DFT results

## RbMnBi [P4/nmm]
r²SCAN+rVV10 results
electron DOS mass: 0.14 mₑ
electron effective mass in the lightest direction: 0.14 mₑ
maximum directional electron effective mass: 0.18 mₑ
vertical energy gap from the conduction band edge to the next band up: 0.62 eV
hole density-of-states effective mass: 2.55 mₑ
hole effective mass in the lightest direction: 0.51 mₑ

## Th₃N₄ [R3̄m]
a calculation of effective masses (r²SCAN on HSE06's structure, without spin-orbit coupling) results
hole effective mass in the lightest direction: 0.72 mₑ
m_h* along the heaviest direction: 28.73 mₑ
vertical energy spacing from the valence band edge to the next band below: 0.78 eV
minimum energy separation to the next conduction band for states near the CBM: 1.01 eV
minimum VB1–VB2 splitting over states near the VBM: 0.53 eV

## 2H-SnS₂, +1% biaxial strain in (0001), no Poisson relaxation
PBE+D3(BJ) results
strain energy: 2.008 meV per atom
average in-plane stress (σ_xx + σ_yy)/2 (tensile > 0): 1.487 GPa

## SrTlP [P6₃/mmc]
r2SCAN results
crystal density: 6.44 g/cm3
formation energy ΔE_cp relative to the most competing phases: 349 meV per atom
cohesive energy per atom: 2.91 eV atom⁻¹
DOS at E_F: 0.11 per eV per atom

## B2 TiRu [Pm3̄m]
r2SCAN results
crystal density: 8.53 g/cm3
formation energy ΔE_cp relative to the most competing phases: -284 meV per atom
DOS at E_F: 0.23 per eV per atom

## InSeCl [Cm]
HSE06 with spin-orbit coupling results
fraction of the CBM spin texture along a single axis (HSE06): 56 %
CBM spin splitting (HSE06): 0.000 meV
energy gap E_g from the HSE06 hybrid functional with spin–orbit interaction: 2.68 eV
uniaxial share of the spin texture around the valence band maximum, calculated with HSE06: 100 %
VBM spin splitting (HSE06): 84 meV
Rashba parameter at the conduction band minimum (HSE06): 0.13 eV Å

## RbInBr2F2 [P4/mmm]
r2SCAN results
crystal density: 4.18 g/cm3

## YAgGe [P6̄2m]
PBE results
crystal density: 7.12 g/cm3
formation energy ΔE_cp relative to the most competing phases: -77 meV per atom
cohesive energy per atom: 4.16 eV atom⁻¹
DOS at E_F: 0.13 per eV per atom